rhombohedral PbCdSTe (space group No. 160) by PBEsol → formation energy per atom -0.36 eV/atom
trigonal strontium iridium hydride Sr3Ir2H12 (space group No. 164) by r²SCAN → formation energy per atom -0.68 eV/atom
tetragonal NiPdPtZn intermetallic (space group No. 119) by r²SCAN → formation energy per atom -0.34 eV/atom
tetragonal Au2HfIn intermetallic (space group No. 123) by r²SCAN → formation energy per atom -0.38 eV/atom
triclinic copper titanium oxide Cu2TiO4 (space group No. 2) by r²SCAN+U+rVV10 → formation energy per atom -1.85 eV/atom
tetragonal Ti2SiBiTe2 (space group No. 115) by rVV10 → formation energy per atom -0.23 eV/atom
tetragonal NbV3O4(PO4)4 (space group No. 75) by r²SCAN+U → formation energy per atom -2.49 eV/atom
triclinic rubidium cobalt iron chloride RbCoFe2Cl8 (space group No. 2) by r²SCAN+U+rVV10 → formation energy per atom -1.24 eV/atom
Ba2Pd6GaBi (space group C2/m) by r²SCAN → formation energy per atom -0.59 eV/atom
orthorhombic CuMnAsS4 (space group No. 74) by r²SCAN → formation energy per atom -0.45 eV/atom
Li2MnBr5 (space group Cm) by PBEsol → formation energy per atom -1.21 eV/atom
LaMg3Ga2 (space group Cmmm) by r²SCAN → formation energy per atom -0.30 eV/atom
rhombohedral ordered Hf0.8Ti0.2C (space group No. 166) by vdW-DF3-opt1 → formation energy per atom -1.02 eV/atom
MgGa2S4 (space group C2/c) by r²SCAN → formation energy per atom -1.08 eV/atom
orthorhombic TlBa4SbO8 (space group No. 65) by r²SCAN → formation energy per atom -2.37 eV/atom
monoclinic copper ruthenium oxide Cu3RuO5 (space group No. 10) by r²SCAN → formation energy per atom -0.83 eV/atom
orthorhombic strontium magnesium oxide SrMg2O3 (space group No. 71), spin-restricted by r²SCAN → formation energy per atom -2.92 eV/atom
AuGa2 (space group Fm-3m) by r²SCAN+D3 → formation energy per atom -0.21 eV/atom
tetragonal copper gold indium telluride CuAuIn2Te4 (space group No. 121) by r²SCAN+rVV10 → formation energy per atom -0.29 eV/atom
cubic rhodium hydride Rh3H8 (space group No. 221) by r²SCAN → formation energy per atom -0.02 eV/atom
BaBi2B4O10 (space group P21/c) by r²SCAN → formation energy per atom -2.39 eV/atom
orthorhombic sodium aluminum phosphide Na3AlP2 (space group No. 72) by PET-OMAD-S (machine-learned potential) → formation energy per atom -0.50 eV/atom
hexagonal manganese copper zinc carbide Mn4CuZnC2 (space group No. 187) by r²SCAN → formation energy per atom -0.03 eV/atom
tetragonal TiFeNi6 intermetallic (space group No. 123) by r²SCAN → formation energy per atom -0.26 eV/atom